First-principles data

Ag2RhF6 (P42/mnm); r²SCAN; density 5.38 g/cm³; energy above competing phases -12 meV/atom; cohesive energy 3.37 eV/atom